| crystal | symmetry | method | result |
|---|---|---|---|
| TaV2N | C2/m, monoclinic | r²SCAN | EFG Vzz (Ta) -6.29 ×10²¹ V/m²; tantalum electric field gradient (EFG) asymmetry parameter 0.75; size of the Ta NMR quadrupolar coupling CQ 482 MHz; position of the highest-frequency peak in the tantalum NQR spectrum 97.1 MHz; EFG Vzz (V) -2.79 ×10²¹ V/m²; vanadium electric field gradient (EFG) asymmetry parameter 0.45 |
| Tl2MnNp2Se6 | C2/m, monoclinic | r2SCAN+rVV10 | EFG Vzz (Tl) -6.90 ×10²¹ V/m²; thallium electric field gradient (EFG) asymmetry parameter 0.23; EFG Vzz (Mn) -1.47 ×10²¹ V/m²; manganese electric field gradient (EFG) asymmetry parameter 0.45; size of the Mn NMR quadrupolar coupling CQ 11.7 MHz; position of the highest-frequency peak in the manganese NQR spectrum 3.40 MHz |
| CoMnSe4 | P2/m, monoclinic | r2SCAN+rVV10 | EFG Vzz (Co) -1.24 ×10²¹ V/m²; cobalt electric field gradient (EFG) asymmetry parameter 0.90; size of the Co NMR quadrupolar coupling CQ 12.6 MHz; position of the highest-frequency peak in the cobalt NQR spectrum 2.46 MHz; EFG Vzz (Mn) -0.63 ×10²¹ V/m²; manganese electric field gradient (EFG) asymmetry parameter 0.80 |
| β-Cd3TeO6 | - | r²SCAN | EFG Vzz (Cd) -4.38 ×10²¹ V/m²; cadmium electric field gradient (EFG) asymmetry parameter 0.84 |
| La2Zn3GaGe4 | P-4m2 | r²SCAN | EFG Vzz (La) 0.61 ×10²¹ V/m²; lanthanum electric field gradient (EFG) asymmetry parameter 0.69; size of the La NMR quadrupolar coupling CQ 3.02 MHz; position of the highest-frequency peak in the lanthanum NQR spectrum 0.614 MHz; EFG Vzz (Ga) -6.32 ×10²¹ V/m²; gallium electric field gradient (EFG) asymmetry parameter 0.00 |
| YAg2Al2 | I4/mmm, tetragonal | r²SCAN | EFG Vzz (Y) 4.38 ×10²¹ V/m²; yttrium electric field gradient (EFG) asymmetry parameter 0.00; EFG Vzz (Ag) -1.09 ×10²¹ V/m²; silver electric field gradient (EFG) asymmetry parameter 0.00; EFG Vzz (Al) -0.79 ×10²¹ V/m²; aluminum electric field gradient (EFG) asymmetry parameter 0.00 |
| MgInGa2 | P4/mmm, tetragonal | r²SCAN | EFG Vzz (Mg) -0.03 ×10²¹ V/m²; EFG Vzz (In) 2.97 ×10²¹ V/m²; indium electric field gradient (EFG) asymmetry parameter 0.00; size of the In NMR quadrupolar coupling CQ 55.5 MHz; position of the highest-frequency peak in the indium NQR spectrum 9.25 MHz; EFG Vzz (Ga) 2.47 ×10²¹ V/m² |
| Mo2AlC | R3m, rhombohedral | r²SCAN | EFG Vzz (Al) -4.07 ×10²¹ V/m²; aluminum electric field gradient (EFG) asymmetry parameter 0.00; size of the Al NMR quadrupolar coupling CQ 14.4 MHz; position of the highest-frequency peak in the aluminum NQR spectrum 4.33 MHz; EFG Vzz (C) -0.03 ×10²¹ V/m² |
| MoIr5Ga4 | P4/mmm, tetragonal | r²SCAN | EFG Vzz (Mo) 2.94 ×10²¹ V/m²; molybdenum electric field gradient (EFG) asymmetry parameter 0.00; size of the Mo NMR quadrupolar coupling CQ 1.56 MHz; position of the highest-frequency peak in the molybdenum NQR spectrum 0.469 MHz |
| double perovskite Ba2NiMoO6 | - | r2SCAN+U | EFG Vzz (Ba) 0.00 ×10²¹ V/m²; EFG Vzz (Ni) 0.008 ×10²¹ V/m²; nickel electric field gradient (EFG) asymmetry parameter 0.00; size of the Ni NMR quadrupolar coupling CQ 0.030 MHz; position of the highest-frequency peak in the nickel NQR spectrum 0.015 MHz; EFG Vzz (Mo) -0.073 ×10²¹ V/m² |
| SrRuRhP2 | I-4m2, tetragonal | r²SCAN | EFG Vzz (Sr) -3.18 ×10²¹ V/m²; strontium electric field gradient (EFG) asymmetry parameter 0.00; size of the Sr NMR quadrupolar coupling CQ 23.5 MHz; position of the highest-frequency peak in the strontium NQR spectrum 3.91 MHz; EFG Vzz (Ru) 1.19 ×10²¹ V/m²; ruthenium electric field gradient (EFG) asymmetry parameter 0.00 |
| Ni14PtSn | Amm2 | r²SCAN | EFG Vzz (Sn) 5.34 ×10²¹ V/m²; tin electric field gradient (EFG) asymmetry parameter 0.76 |
| Cs3Tl3SrI8 | R-3m, rhombohedral | r2SCAN+rVV10 | EFG Vzz (Sr) 0.51 ×10²¹ V/m²; strontium electric field gradient (EFG) asymmetry parameter 0.00; size of the Sr NMR quadrupolar coupling CQ 3.79 MHz; position of the highest-frequency peak in the strontium NQR spectrum 0.632 MHz |
| La2ScAlO | P4/mmm, tetragonal | r²SCAN | EFG Vzz (O) -1.26 ×10²¹ V/m²; oxygen electric field gradient (EFG) asymmetry parameter 0.00; size of the O NMR quadrupolar coupling CQ 0.777 MHz; position of the highest-frequency peak in the oxygen NQR spectrum 0.233 MHz |
| Ta6VW | Cmmm, orthorhombic | r²SCAN | EFG Vzz (V) 0.90 ×10²¹ V/m²; vanadium electric field gradient (EFG) asymmetry parameter 0.20; size of the V NMR quadrupolar coupling CQ 1.13 MHz; position of the highest-frequency peak in the vanadium NQR spectrum 0.241 MHz; EFG Vzz (W) 1.94 ×10²¹ V/m²; tungsten electric field gradient (EFG) asymmetry parameter 0.85 |
| BiPtTe | P2_13, cubic | r2SCAN+rVV10 | EFG Vzz (Bi) 55.0 ×10²¹ V/m²; bismuth electric field gradient (EFG) asymmetry parameter 0.00; size of the Bi NMR quadrupolar coupling CQ 561 MHz; position of the highest-frequency peak in the bismuth NQR spectrum 93.5 MHz; EFG Vzz (Te) -7.67 ×10²¹ V/m²; tellurium electric field gradient (EFG) asymmetry parameter 0.00 |